According to DFT (PBEsol), Ti4AlC2Se in P-6m2, No. 187 has a cell volume V (Z = 1) of 107.1 Å³.
According to SCAN, IrRuCuAl in F-43m, No. 216 has a cell volume V of 203.5 Å³, a number of atoms in the cell of 16 and a volume per atom of 12.72 Å³.
According to DFT (r2SCAN), fluorite-type CoSi2 in Fm-3m has a cell volume V of 150.0 Å³, a number of atoms in the cell of 12 and a volume per atom of 12.50 Å³.
At the DFT (r2SCAN) level, SrBaHf2O6 in P4/mmm, No. 123 shows a cell volume V of 141.3 Å³ and a number of formula units Z of 1.
According to vdW-DF2, Mn2SiO4 in Pnma has a cell volume V (Z = 4) of 343.8 Å³.
At the hybrid DFT (HSE06) level, Y2Se3 in C2/m shows a cell volume V (Z = 4) of 577.8 Å³ and a volume per atom of 28.89 Å³.
According to PET-MAD-S 1.6 (machine-learned potential), SrAgAs in P63/mmc has a cell volume V of 149.1 Å³ and a number of atoms in the cell of 6.
At the CAM-B3LYP level, Ga5AlAs4Sb2 in P3m1 shows a cell volume V (Z = 1) of 296.9 Å³.
At the hybrid DFT (HSE06) level, AlRuGa in Pmmm shows a cell volume V of 49.64 Å³, a number of atoms in the cell of 3 and a volume per atom of 16.55 Å³.
At the DFT (r2SCAN) level, Ta6Nb3Au in P21/m, No. 11 shows a cell volume V of 357.6 Å³, a number of formula units Z of 2 and a volume per atom of 17.88 Å³.
At the DFT (r2SCAN) level, InWN3 in R-3, No. 148 shows a cell volume V (hexagonal axes) of 362.4 Å³, a number of formula units Z of 6 and a volume per atom of 12.08 Å³.
According to HSEsol, Sn3Cu2Ag in R-3c, No. 167 has a cell volume V (hexagonal axes) of 707.9 Å³ and a number of atoms in the cell of 36.
According to r2SCAN+rVV10, Na3MnCr2Te6 in C2/m, No. 12 has a cell volume V of 627.1 Å³, a number of atoms in the cell of 24 and a volume per atom of 26.13 Å³.
At the PET-OMAD-S (machine-learned potential) level, AgGaSeTe in P4/mmm, No. 123 shows a cell volume V (Z = 1) of 87.94 Å³ and a volume per atom of 21.99 Å³.
At the rev-vdW-DF2 level, Li4RhIrPd8Ag6In12 in F-43m, No. 216 shows a cell volume V (Z = 4) of 2225 Å³ and a volume per atom of 17.38 Å³.
According to r2SCAN+rVV10, YRhO3 in Pnma has a cell volume V (Z = 4) of 226.2 Å³.
At the PBE+D3(BJ) level, ordered NaBeAs0.5Sb0.5 in P-6m2, No. 187 shows a cell volume V of 120.2 Å³ and a number of atoms in the cell of 6.
At the DFT (PBEsol) level, orthorhombic MnCoGe shows a cell volume V of 148.3 Å³ and a number of formula units Z of 4.
According to DFT (PBE), LuMn3NiB in P6/mmm, No. 191 has a cell volume V of 155.6 Å³ and a number of formula units Z of 2.
According to DFT (PBEsol), CsW2S6 in Fd-3m has a cell volume V (Z = 8) of 1942 Å³ and a volume per atom of 26.98 Å³.
At the rVV10 level, SnSb2Se2Te2 in Cm, No. 8 shows a cell volume V (Z = 2) of 438.0 Å³ and a volume per atom of 31.29 Å³.
At the r2SCAN+rVV10 level, C16H14N2O3S in P-1, No. 2 shows a cell volume V of 684.0 Å³ and a number of formula units Z of 2.
At the DFT (r2SCAN) level, Ba8Sb10O27 in R3, No. 146 shows a cell volume V (hexagonal axes, Z = 3) of 2145 Å³.
According to hybrid DFT (HSE06), BaMg2F6 in Fm-3m, No. 225 has a cell volume V of 505.1 Å³, a number of atoms in the cell of 36 and a volume per atom of 14.03 Å³.
At the SevenNet-l3i5 (machine-learned potential) level, CsCl-type TiCo shows a cell volume V of 26.40 Å³ and a number of formula units Z of 1.
At the DFT (r2SCAN) level, Ba2In in Pnma, No. 62 shows a cell volume V of 536.2 Å³, a number of atoms in the cell of 12 and a volume per atom of 44.68 Å³.
At the DFT (r2SCAN) level, Sc13Zr3 in Amm2, No. 38 shows a cell volume V (Z = 2) of 786.9 Å³.
At the MACE-MPA-0 (machine-learned potential) level, Zr3C2 in P63/mmc, No. 194 shows a cell volume V of 159.0 Å³ and a number of formula units Z of 2.
According to BEEF-vdW, Sc2ZrGaC in P4/mmm, No. 123 has a cell volume V of 90.03 Å³, a number of atoms in the cell of 5 and a volume per atom of 18.01 Å³.
At the r2SCAN+U level, Bi2CuRhO6 in P21/c, No. 14 shows a cell volume V (Z = 2) of 249.0 Å³.
According to WC, VMo3 in P4/mmm, No. 123 has a cell volume V (4 atoms) of 59.07 Å³.
At the DFT (PBE) level, SiC in P-6m2, No. 187 shows a cell volume V (2 atoms) of 18.33 Å³.